DFT results

[r2SCAN with HSE06 band edges] CN2O2Sm2 (P-3m1), N(i) defect (remark: further charges may be stable): unpaired electrons (charge -3) = 0.00
[r2SCAN+U] CdCsI6U (P312): net magnetic moment = 0.33 μB per atom
[hybrid DFT (HSE06)] NbSn5 (Pmma): density of states within about 0.4 eV of the Fermi level = 0.375 states/eV per atom
[DFT (r2SCAN)] Nb2Pt3Ta (Pmma): width of hyperbolic range = 0.00 eV, mean interband ε2 from 800 to 2500 nm = 50